r2SCAN+rVV10 predicts that ZnTe (P6422, #181) has a phonon free energy Fph(50 K) of 21 meV per atom, a phonon free energy Fph(100 K) of 15 meV per atom, a phonon free energy Fph(200 K) of -12 meV per atom, a phonon free energy Fph(298 K) of -50 meV per atom, a phonon free energy Fph(600 K) of -212 meV per atom and a phonon free energy Fph(1000 K) of -486 meV per atom.